DFT results

DFT (r2SCAN) run on ScRh2Zn (P4/mmm) finished: interband imaginary permittivity ε″ at 3 eV = 11, interband imaginary permittivity ε″ at 5 eV = 13
DFT (r2SCAN) run on GaV2Ta (No. 123) finished: interband imaginary permittivity ε″ at 3 eV = 19, interband imaginary permittivity ε″ at 5 eV = 12
r2SCAN+rVV10 run on chromium diselenide (No. 164) finished: interband imaginary permittivity ε″ at 0.5 eV = 18, interband imaginary permittivity ε″ at 0.75 eV = 12, interband imaginary permittivity ε″ at 1 eV = 14, interband imaginary permittivity ε″ at 1.25 eV = 16, interband imaginary permittivity ε″ at 1.5 eV = 7.9, interband imaginary permittivity ε″ at 2 eV = 6.6
DFT (r2SCAN) run on Al2Ag3Sc (No. 194) finished: interband imaginary permittivity ε″ at 0.5 eV = 126, interband imaginary permittivity ε″ at 0.75 eV = 76, interband imaginary permittivity ε″ at 1 eV = 30, interband imaginary permittivity ε″ at 1.25 eV = 16, interband imaginary permittivity ε″ at 1.5 eV = 14, interband imaginary permittivity ε″ at 2 eV = 15